- Nb3TaSi2C6 (space group P3m1): r²SCAN unit cell volume 154.9 Å³, number of formula units Z 1, volume per atom 12.90 Å³
- GaIn5AsPSb4 (space group Cm): PBEsol cell volume 739.3 Å³, number of atoms in the cell 24
- ReVBaO7 (space group P21): r²SCAN volume of the conventional unit cell (Z = 2) 327.6 Å³
- PbY3C (space group Pm-3m): PBEsol conventional cell volume 114.5 Å³, number of atoms in the cell 5, volume per atom 22.91 Å³
- alpha-magnesium sulfate: PBEsol conventional cell volume (24 atoms) 265.1 Å³, volume per atom 11.05 Å³
- Sr3BiO3Br3 (space group R3m): HSEsol volume of the unit cell (hexagonal axes, 30 atoms) 719.1 Å³, volume per atom 23.97 Å³
- AlZn11Zr (space group C2/m): r²SCAN unit-cell volume (26 atoms) 383.0 Å³
- Ta3HfSi4 (space group Pmmn): PBEsol conventional cell volume (16 atoms) 252.9 Å³, volume per atom 15.80 Å³
- TiSi3C4 (space group P3m1): PET-OMAD-S+D3(BJ) (machine-learned potential) cell volume 86.22 Å³, number of atoms in the cell 8, volume per atom 10.78 Å³
- In2NAs (space group P3m1): r²SCAN cell volume V 178.3 Å³, number of atoms in the cell 8
- RbAlPH (space group P63mc): rev-vdW-DF2 cell volume V 174.5 Å³, number of formula units Z 2
- InZn2Ba3 (space group P4/mmm): r²SCAN volume of the conventional unit cell (Z = 1) 213.3 Å³, volume per atom 35.55 Å³
- hafnium germanate (HfGeO4) (space group P-4m2): PBE unit cell volume (Z = 1) 65.61 Å³
- Pd2PtB (space group Pnma): r²SCAN unit cell volume (16 atoms) 205.8 Å³
- CdC4O4·2H2O (space group P21/c): r2SCAN+rVV10 unit cell volume (Z = 4) 586.2 Å³
- AlY2Si2 (space group P4/mbm): r²SCAN conventional cell volume 202.5 Å³, number of formula units Z 2